Calculated properties

[r2SCAN] orthorhombic ZnGeN2, (001)-plane biaxial strain: +2.25%: static dielectric constant ε0 = 10.7
[r2SCAN+rVV10] ZnGa2Te4 in No. 121: centroid of the Zn-projected phonon DOS = 139 cm^-1, centroid of the Ga-projected phonon DOS = 161 cm^-1, centroid of the Te-projected phonon DOS = 109 cm^-1
[PBEsol] RhAg5 in No. 123: net spin moment = 0.08 μ_B/atom
[PET-MAD-S 1.6 (machine-learned potential)] InAl2P2Sb in No. 156: shear modulus (VRH average) = 30.47 GPa, polycrystalline Young's modulus (Hill) = 78.87 GPa, elastic constant C11 = 103.0 GPa, elastic constant C12 = 42.62 GPa, elastic constant C13 = 37.86 GPa, elastic constant C33 = 134.7 GPa
[r2SCAN] Ti2MoAl in No. 123: formation energy = -0.36 eV per atom
[r2SCAN+rVV10] AgCd5Cl12 in No. 12: asymptotic Curie temperature = -0.60 K
[HSE06+D3] LuNiC2 in No. 38: formation energy = -0.41 eV per atom
[HSE06] Sr3Ga2P4(110) in No. 15, top layer GaP, then Sr, from the bulk band edges: conduction band minimum below the vacuum level = 2.15 eV
[r2SCAN] PdAuAl in Cmcm: small-sphere absorption in water over the 400–700 nm range = 30 μm²/μm³, small-sphere absorption in water over the 700–1350 nm range = 2.6 μm²/μm³
[BLYP] SrZrAs2O8 in No. 12: electron effective mass m* = 0.86 m_e
[r2SCAN+rVV10] Hg3AlTe3Br3 in No. 146: theoretical density = 6.34 g/cc, ΔE vs. competing phases = -18 meV atom⁻¹, atomisation energy per atom = 2.41 eV per atom
[r2SCAN with HSE06 band edges] delafossite AgRhO2 in No. 166, Ag interstitial, at the allowed chemical potentials that minimize its formation energy: ΔEf(q = +1) with the Fermi energy at the VBM = 1.88 eV, ΔEf(q = 0) with the Fermi energy at the VBM = 3.93 eV
[r2SCAN+rVV10] Cs2LiCmI6 in No. 225: fully spin-polarised energy range at the top of the valence band = 0.00 eV, onset of opposite-spin states above the bottom of the conduction band = 0.69 eV
[HSE06] Sn2Ge3S2Te3 in No. 8, -1% [100] uniaxial strain: calculated bandgap = 0.79 eV
[r2SCAN+rVV10] Ba6N3Br2Cl in No. 12: nearest-neighbour Ba–N distance = 2.76 angstrom, nearest-neighbour Ba–Cl distance = 3.36 angstrom, nearest-neighbour Ba–Br distance = 3.38 angstrom
[HSE06] Nb3Mo2Ru(010) in No. 65, 6.7 Å thick (remark: doubtful: it includes the strain energy of another functional's geometry): surface energy γ = 2.92 J m-2
[vdW-DF-C09] Bi2GeN2O2 in No. 164: electron effective mass m* = 0.40 m_e
[r2SCAN] RbNd2CuS4 in Cmcm, at 600 K: a-axis phonon thermal conductivity κph = 1.5 W/(m K), b-axis lattice thermal conductivity = 0.92 W/(m K), LTC along the c-axis = 1.0 W/(m K)
[r2SCAN+rVV10] Pm-3m Fe4N(110) on Fm-3m Fe3Si(110): work of separation = 3.71 J m-2, shortest interatomic distance across the interface = 2.31 angstrom, work function difference (Fe4N minus Fe3Si) = -0.677 eV
[revTPSS] TaMo2Se6 in No. 8: density of states within about 0.2 eV of the Fermi energy = 0.386 states/eV per atom
[r2SCAN+U] CaCrF4 in No. 140: K/G = 2.11, longitudinal acoustic velocity = 6.21 km s⁻¹, shear wave velocity = 3.35 km s⁻¹, average speed of sound = 3.73 km s⁻¹, characteristic Debye temperature Θ = 473 K, glass limit of κ_lat = 1.3 W/(m K)
[HSE06] petedunnite (CaZnSi2O6) in No. 15, (010) surface plane, top layer a half layer of O, then Ca, from the bulk band edges: conduction band minimum below the vacuum level = 2.04 eV
[r2SCAN+rVV10] Rb2Si2S5 in No. 15, for T = 300 K: κL along a in a single 100 nm grain = 0.47 W/(m K), lattice thermal conductivity κL of an individual 100 nm crystallite along the b axis = 0.40 W/(m K), κL ∥ c (within one 100 nm grain) = 0.40 W/(m K)
[r2SCAN] Zr2Pd2CuAgIn2 in P-4m2: mean Zr Bader volume = 14.3 Å^3, mean Pd Bader volume = 20.8 Å^3, mean Cu Bader volume = 15.9 Å^3, mean Ag Bader volume = 19.2 Å^3, mean In Bader volume = 18.5 Å^3